DFT results

Formula	Space group	Functional	Result
K3Ba	Fm-3m	LDA	unit cell volume (Z = 4) 987.8 Å³
TlAgCdS2	P2/c	PET-OMAD-S (machine-learned potential)	unit cell volume (10 atoms) 247.7 Å³
Zn₃SSeTe	Cm	Stillinger-Weber (force field)	cell volume V 285.1 Å³; number of atoms in the cell 12; volume per atom 23.76 Å³
BiAu₂Pd₅	I4/mmm	r2SCAN	cell volume (16 atoms) 266.2 Å³
wurtzite ZnS	P6₃mc	HISS	volume of the conventional unit cell (Z = 2) 78.41 Å³
HgGaBr4	P-1	rev-vdW-DF2	volume of the conventional unit cell (Z = 2) 375.0 Å³
InGa₂N₃	P-3m1	LDA	unit cell volume 61.93 Å³; number of formula units Z 1
PtCo₅	P4/mmm	r2SCAN	cell volume V 70.26 Å³; number of formula units Z 1; volume per atom 11.71 Å³
Zn₂TeO₅	C2/c	r²SCAN+rVV10	unit cell volume 353.6 Å³; number of formula units Z 4
Rb₂K₂O₃	Cmmm	r2SCAN	volume of the conventional unit cell (14 atoms) 367.9 Å³
Ti₂ZrHfO₈	I-4	PBEsol	unit cell volume 252.7 Å³; number of formula units Z 2; volume per atom 10.53 Å³
2H-WS₂	-	rev-vdW-DF2	unit-cell volume (Z = 2) 107.7 Å³
Ge8S5SeTe2	P2/m	MACE-MPA-0 (machine-learned potential)	volume of the unit cell 355.3 Å³; number of formula units Z 1
TiY₂O₅	Cmcm	MACE-MPA-0 (machine-learned potential)	cell volume (32 atoms) 477.8 Å³
CaC2-type BaO₂	-	PBEsol	unit cell volume 96.14 Å³; number of formula units Z 2
AuGe₁₆F₃₁	P1	r²SCAN+D4	unit cell volume 772.8 Å³; number of formula units Z 1
Tl2HgCl4	Pbam	r²SCAN+rVV10	unit cell volume (Z = 2) 402.5 Å³
Bi₂Te₃	C2/m	rVV10	volume of the conventional unit cell (10 atoms) 361.7 Å³
RhAg₃	Pm-3m	LDA	unit-cell volume (Z = 1) 61.22 Å³
CuAgBr₂	R-3m	PET-OMat-S (machine-learned potential)	volume of the conventional unit cell (hexagonal axes) 264.2 Å³; number of formula units Z 3
MgCu2SnSeTe3	Cm	r2SCAN	cell volume V (16 atoms) 454.4 Å³
Rb4ThO4	C2/m	r2SCAN	unit cell volume 414.2 Å³; number of atoms in the cell 18
Hf4Nb2O13	Ima2	r²SCANh	conventional cell volume (Z = 4) 795.7 Å³
AuPb4P2	C2/m	HSE06	volume of the unit cell 390.8 Å³; number of formula units Z 2
C₂N₂Te₃	Pnma	r²SCAN+D3(BJ)	unit cell volume 715.4 Å³; number of atoms in the cell 28
Ta2Mo2WCrN6	Cm	PET-OMat-S (machine-learned potential)	cell volume (Z = 2) 241.8 Å³
BC8 Sn	-	rev-vdW-DF2	unit cell volume (16 atoms) 544.1 Å³; volume per atom 34.01 Å³
GaInBP₃	P3m1	RPBE	unit cell volume 121.6 Å³; number of formula units Z 1
HgGeMoBr6	P-1	r²SCAN+rVV10	volume of the unit cell (36 atoms) 1071 Å³
Zn₆GeO₈	P-42m	r2SCAN	unit cell volume 184.3 Å³; number of formula units Z 1; volume per atom 12.29 Å³
TaZr₃C₄	R-3m	PBE	unit-cell volume (hexagonal axes, Z = 3) 301.1 Å³
Al	Fm-3m	r2SCAN	unit cell volume 63.48 Å³; number of atoms in the cell 4